Compound, Space group, Theory, Conduction-band density of states effective mass [m_e], Hole density-of-states effective mass [m_e], Minimum CB to CB+1 separation ΔE_min around the CBM [eV], Electron effective mass in the lightest direction [m_e], Effective electron mass mn* in the direction of largest mass [m_e], Energy separation between the CBM and the opposite-spin conduction band edge [eV]
rhombohedral Ga3Al2O10As, "R-3, No. 148", r²SCAN+rVV10, 0.35, 7.48, 0.85, 0.35, 0.37, 0.00